Calculated properties

We ran PBEsol on RbBiF6 (R-3) and found that its volume of the unit cell (hexagonal axes) is 419.1 Å³, its number of atoms in the cell is 24 and its volume per atom is 17.46 Å³.

When IrPt2AgAl4 (Pmmm) is calculated with HSE06, the unit cell volume (Z = 1) is 116.0 Å³.